crystal; symmetry; method; result
olivine-type NaLuSiO4; -; r2SCAN; net magnetic moment 0.00 μB/formula unit
trigonal Li2Ti4N5; No. 164; r2SCAN; total magnetization per formula unit 0.00 μ_B